Compound; Symmetry; Method; Remark; Result
monoclinic Mn3Al2SiO10(OH)2; Pm, #6; r2SCAN+rVV10; -; magnetic moment per formula unit 0.00 μB
triclinic MnN2S2; P-1, #2; r2SCAN+rVV10; -; total magnetic moment 0.00 μB per formula unit
monoclinic Cs3Cu8Se6; C2/m, #12; DFT (PBE); -; total magnetization per formula unit 0.00 Bohr magnetons
monoclinic MgSc2WTe6; C2/m, #12; r2SCAN+rVV10; the magnetic order is undecided; magnetic moment 2.0 μB per formula unit
W2CuGaAl4; P42/mcm; r2SCAN meta-GGA; -; total magnetic moment 0.00 μB per formula unit
rhombohedral gadolinium orthogallate; R-3c, #167; r2SCANh; other calculations of this phase find no net moment; net magnetic moment 7.0 μB/formula unit
orthorhombic germanium(II) telluride; Cmcm, #63; r2SCAN+rVV10; -; magnetic moment 0.00 μB per formula unit
LaGa2; P6/mmm; r2SCAN meta-GGA; -; total spin moment 0.00 μB/formula unit
orthorhombic CaBeAs2; Imm2, #44; r2SCAN meta-GGA; -; net moment 0.00 μB/formula unit
triclinic VMo3O8; P1, #1; r2SCAN meta-GGA; -; total magnetization per formula unit 0.00 Bohr magnetons
monoclinic Rb2WBr4Cl2; C2/m, #12; r2SCAN+U+rVV10; -; net magnetic moment 0.00 μB per formula unit
tetragonal KCuMnF6; I4/mmm, #139; r2SCAN+U; the magnetic order is undecided; total magnetic moment per formula unit 3.99 μB
hexagonal PmCuGe; P-6m2, #187; r2SCAN meta-GGA; 4f moments left out; magnetic moment per formula unit 0.23 μB
hexagonal CaRh6Si4; P-6m2, #187; r2SCAN meta-GGA; -; magnetic moment 0.00 μB per formula unit
hexagonal Ti2Co12P7; P-6, #174; r2SCAN meta-GGA; -; magnetic moment 7.44 μB per formula unit
rhombohedral WSi15N32; R-3, #148; r2SCAN meta-GGA; the magnetic order is undecided; net magnetic moment 2.00 μB per formula unit